First-principles data

Within r²SCAN+U, Na2Fe2NpO6 (Cm) is found to have an absolute value of the spin moment μ_S at the Fe site (SOC included) of 3.44 μB and an absolute value of the spin moment μ_S at the Np site (SOC included) of 1.01 μB.
Within r²SCAN+rVV10, Ba2AlNpTe5 (Cmc2_1) is found to have an absolute value of the spin moment μ_S at the Np site (SOC included) of 3.67 μB.
Within r²SCAN+rVV10, Na2NpCl5 (Cmcm) is found to have an absolute value of the spin moment μ_S at the Np site (SOC included) of 3.52 μB and a total spin magnetization with SOC of 3.88 μB per formula unit.
Within r2SCAN, Hf2ZrZn9 (R-3m) is found to have an absolute value of the spin moment μ_S at the Hf site (SOC included) of 0.32 μB, an absolute value of the spin moment μ_S at the Zr site (SOC included) of 0.27 μB and a total spin magnetization with SOC of 1.64 μB per formula unit.
Within r2SCAN, Li6CaAmO6 (P-31c) is found to have an absolute value of the spin moment μ_S at the Am site (SOC included) of 4.47 μB and a total spin magnetization with SOC of 4.86 μB per formula unit.
orthorhombic ReF6 was studied in r²SCAN+rVV10, where its absolute value of the spin moment μ_S at the Re site (SOC included) equals 0.39 μB and its total spin magnetization with SOC equals 0.90 μB per formula unit.
Within r2SCAN, Na3LiCuTeO6 (C2) is found to have an absolute value of the spin moment μ_S at the Cu site (SOC included) of 0.67 μB and a total spin magnetization with SOC of 1.00 μB per formula unit.
Within r²SCAN+U, MgThNpO6 (P-31c) is found to have an absolute value of the spin moment μ_S at the Np site (SOC included) of 0.98 μB.
Cs2PuBr4 (I4/mmm) was studied in r²SCAN+rVV10, where its absolute value of the spin moment μ_S at the Pu site (SOC included) equals 5.24 μB and its total spin magnetization with SOC equals 5.88 μB per formula unit.
Cs2PbMnCl6 (Fm-3m) was studied in r²SCAN+U+rVV10, where its absolute value of the spin moment μ_S at the Mn site (SOC included) equals 4.45 μB.
LiPbNpBr6 (P-31c) was studied in r²SCAN+rVV10, where its absolute value of the spin moment μ_S at the Np site (SOC included) equals 3.62 μB and its total spin magnetization with SOC equals 3.88 μB per formula unit.
AgPuRuO6 (C2/c) was studied in r²SCAN+U, where its absolute value of the spin moment μ_S at the Ag site (SOC included) equals 0.24 μB, its absolute value of the spin moment μ_S at the Pu site (SOC included) equals 2.55 μB and its absolute value of the spin moment μ_S at the Ru site (SOC included) equals 1.16 μB.
TlPuV2O8 (C2/m) was studied in r2SCAN, where its absolute value of the spin moment μ_S at the Pu site (SOC included) equals 2.61 μB and its total spin magnetization with SOC equals 2.85 μB per formula unit.
Within r²SCAN+U, Cs2TlWF6 (Fm-3m) is found to have an absolute value of the spin moment μ_S at the W site (SOC included) of 1.48 μB and a total spin magnetization with SOC of 2.96 μB per formula unit.
Ac2AgUS6 (R3) was studied in r²SCAN+rVV10, where its absolute value of the spin moment μ_S at the U site (SOC included) equals 1.08 μB.
LaRhBi2 (I4/mmm) was studied in r²SCAN+rVV10, where its absolute value of the spin moment μ_S at the Rh site (SOC included) equals 0.47 μB and its total spin magnetization with SOC equals 0.53 μB per formula unit.
Cs3Y3USe8 (R-3m) was studied in r²SCAN+rVV10, where its absolute value of the spin moment μ_S at the U site (SOC included) equals 1.84 μB and its total spin magnetization with SOC equals 1.89 μB per formula unit.
Within r2SCAN, TiFe2Ir (P4/mmm) is found to have an absolute value of the spin moment μ_S at the Ti site (SOC included) of 0.56 μB, an absolute value of the spin moment μ_S at the Fe site (SOC included) of 2.77 μB, an absolute value of the spin moment μ_S at the Ir site (SOC included) of 0.29 μB and a total spin magnetization with SOC of 4.84 μB per formula unit.
Within r²SCAN+U, RbNiSbF6 (P3) is found to have an absolute value of the spin moment μ_S at the Ni site (SOC included) of 1.73 μB and a total spin magnetization with SOC of 2.00 μB per formula unit.
Within r²SCAN+U+rVV10, HgFe2Cl8 (C2/m) is found to have an absolute value of the spin moment μ_S at the Fe site (SOC included) of 3.85 μB and an absolute value of the spin moment μ_S at the Cl site (SOC included) of 0.14 μB.
Within r²SCAN+rVV10, SrYNiTe3 (C2/m) is found to have an absolute value of the spin moment μ_S at the Ni site (SOC included) of 0.79 μB.
Within r²SCAN+U, La3BiCu2O8 (P4mm) is found to have an absolute value of the spin moment μ_S at the Cu site (SOC included) of 0.56 μB.
Ga2AmCl8 (P2/c) was studied in r²SCAN+rVV10, where its absolute value of the spin moment μ_S at the Am site (SOC included) equals 6.43 μB and its total spin magnetization with SOC equals 6.87 μB per formula unit.
ThFe2Al10 (Cmcm) was studied in r2SCAN, where its absolute value of the spin moment μ_S at the Fe site (SOC included) equals 1.01 μB.